formula  space group  functional  remark  result
TiAgF6  P-1  DFT-PBEsol  other calculations of this phase find no net moment  magnetic moment 1.00 μB per formula unit
K₁₂PdTi₁₁S₃₀  P1  r2SCANh  -  total magnetic moment 0.00 μB per formula unit
Sn₂SiF₈  C2  rev-vdW-DF2  -  total magnetic moment per formula unit 0.00 μ_B
FeCoPtNi  Pmm2  DFT-PBEsol  another spin order may be lower  magnetic moment per formula unit 5.45 μB
Pt₃Sb  I4/mmm  DFT-r2SCAN  -  net moment 0.00 μB/formula unit
La3SbS6  P63  DFT-r2SCAN  -  magnetic moment per formula unit 0.00 μB
SiO2  I-42d  DFT-PBE  -  total magnetic moment 0.00 μB/formula unit
Cs2NaMnH6  P-3m1  MS0  another spin order may be lower  total spin moment per formula unit 2.0 μB
CrPt₆P  P4/mmm  HLE17  another spin order may be lower  magnetic moment 4.56 μB/formula unit
Li₂Ni₅Si  Pbam  DFT-r2SCAN  the magnetic order is undecided  net moment per formula unit 0.00 μB
NbSeBr  P63mc  r2SCAN+D4  -  magnetic moment 0.00 μB/formula unit
Ti4Pd5Zn  P4/mmm  DFT-r2SCAN  -  magnetic moment 0.00 μB per formula unit
RbAlSi₂O₆  C222₁  DFT-r2SCAN  -  total magnetic moment per formula unit 0.00 μB
Cu₂VO₅  P2₁/c  r2SCAN+U  -  net moment per formula unit 0.00 μB
Co₃Zn₅  Cmmm  DFT-r2SCAN  -  magnetic moment 4.57 μB per formula unit
AgNi  Cmmm  DFT (LDA)  -  magnetic moment 0.37 μB/formula unit
KIn(SO₄)₂  R3̄  DFT-r2SCAN  -  total spin moment 0.00 μB per formula unit
ThVO₃  Pnma  r2SCAN+U  -  total magnetic moment 0.00 μB per formula unit
Mo₁₃O₃₃  C2  DFT-r2SCAN  the magnetic order is undecided  total magnetic moment per formula unit 0.35 μB
Sc₂Ir₂B  C2/m  DFT-r2SCAN  -  total magnetic moment 0.00 μB/formula unit
CoAg₅  P4/mmm  DFT-r2SCAN  another spin order may be lower  total magnetic moment per formula unit 2.01 μ_B
Na2C2  Pa-3  DFT-r2SCAN  -  magnetic moment per formula unit 0.00 μB
Na₂RuTeO₆  R3  DFT-r2SCAN  the magnetic order is undecided  net moment per formula unit 2.0 μB
YScO3  Pnma  DFT-r2SCAN  -  total spin moment per formula unit 0.00 μB
ZrTa3NbN6  P6322  DFT-r2SCAN  -  magnetic moment per formula unit 0.00 μB
Li₂MoBr₆  R3̄  DFT-PBEsol  -  total spin moment 2.00 μB per formula unit
Y₃Bi₂Se  P3̄m1  DFT-r2SCAN  -  magnetic moment 0.00 μB per formula unit
Fe7Co  R-3m  PBEsol+SOC  -  magnetic moment 18.58 μB/formula unit
Na7Co2O6  C2/c  vdW-DF-cx  in its own antiferromagnetic order  total magnetic moment per formula unit 0.00 μ_B
LiBeN  Pnma  DFT-PBE  -  magnetic moment 0.00 μB per formula unit
CsCd2F5·2H2O  Immm  r2SCAN+rVV10  -  total magnetic moment 0.00 μB/formula unit
C54 NbSi2  Fddd  r2SCAN+rVV10  -  total magnetic moment per formula unit 0.00 μB